Calculated properties

We ran B3PW91 on Ba3Hf2O7 (I4/mmm) (+1.5% biaxial strain in the (100) plane, other dimensions held) and found that its computed band-gap energy is 5.38 eV.
When tetragonal AuSnSb (P4/nmm) is calculated with r²SCAN, the computed band-gap energy is 0.00 eV.
We ran LDA+SOC on tetragonal Sr2Pd4As3 (I-4m2) (6 GPa) and found that its computed band-gap energy is 0.00 eV.
When In2Cr3O12 (P213) is calculated with r²SCAN, the computed band-gap energy is 2.89 eV.
We ran HSE on orthorhombic Tl2AgBr2Cl2 (Pmm2) and found that its computed band-gap energy is 0.91 eV.
We ran HISS on LiCuAg3Zn4 (Imm2) (+0.5% biaxial strain in the (010) plane) and found that its computed band-gap energy is 0.00 eV.
We ran HSE12s on trigonal Fe7Al2 (P-3m1) (biaxially strained by +1.2% in the (0001) plane) and found that its computed band-gap energy is 0.00 eV.
We ran optB88-vdW+SOC on tetragonal Sc3PtAu2 (P4/mmm) and found that its computed band-gap energy is 0.00 eV.